DFT results

crystal; symmetry; system; functional; result; experiment
CoCrPaO6; P-1; -; hybrid DFT (HSE06); "maximum magnitude of the atomic-sphere moment μ(Co) 2.59 μ_B; maximum magnitude of the atomic-sphere moment μ(Cr) 0.88 μ_B"; -
Au3Si; P63/mmc; -; DFT-PBEsol; DOS near EF (about ±0.2 eV) 0.306 states/eV per atom; -
ZrO2; P4/n; -; DFT (r2SCAN); ΔHf -3.69 eV per atom; ZrO2 (monoclinic, P21/c): formation enthalpy = -1101 kJ/mol
Na2LiGaAs2; Cmce; -; DFT (r2SCAN); bulk modulus B0 37 GPa; -
C7H12Li2O11S (100); P-1; outermost layer a half layer of H, subsurface a half layer of H4O4, H, HO, 2 C, a half layer of H and O; r2SCAN+rVV10; change in distance of the outermost H atoms from the slab midplane on relaxation -1.17 Å; -
TiPdSi (010); Pnma; slab thickness = 3.7 Å; DFT-PBEsol; E_surf 2.23 J/m²; -
Pt2ZrGa; Cmcm; -; DFT (r2SCAN); "unscreened Drude ħω_p 3.74 eV; smallest principal value of unscreened ħω_p 2.05 eV; lowest bulk plasmon energy 14.40 eV; solar absorptance of an opaque sample 48 %; luminous transmittance of a 10 nm thick film 21 %; spectral extent of optical hyperbolicity 0.48 eV"; -
AgAu5; Cmmm; -; DFT (r2SCAN); "C_abs/V of a small sphere in water (400–700 nm) 34 μm²/μm³; C_abs/V of a small sphere in water (700–1350 nm) 0.72 μm²/μm³"; -
CaAg8Bi3; P3m1; -; DFT (r2SCAN); "spectral extent of optical hyperbolicity 0.00 eV; average interband contribution to Im(ε) in the 800–2500 nm range 45"; -
LiRhIn2; Fm-3m; -; DFT (r2SCAN); "11 component of the elastic stiffness tensor in Voigt notation 128 GPa; 12 component of the elastic stiffness tensor in Voigt notation 91.4 GPa; 44 component of the elastic stiffness tensor in Voigt notation 70.6 GPa"; -
Fe6CoGe; R-3m; j: 1.5, double counting: fixed, bands: r2scan, kelvin: 600; r2SCAN+DMFT at 600 K with J = 1.5 eV and a fixed double counting, paramagnetic, with an assumed rate for phonons; "DMFT-calculated dc resistivity in the PM phase at 600 K 146 μΩ cm; DMFT thermopower in the paramagnetic state at 600 K 4.3 μV K⁻¹"; -
In4AlAsBi4; R3m; -; DFT-PBEsol; "lowest optical-branch frequency at the BZ center (negative for an imaginary mode) 18.71 cm-1; κl,avg (300 K) 2.502 W m⁻¹ K⁻¹; basal-plane (⊥ c) lattice thermal conductivity at room temperature 2.837 W m⁻¹ K⁻¹; average lattice thermal conductivity of the isotopically pure crystal at room temperature 2.503 W m⁻¹ K⁻¹"; -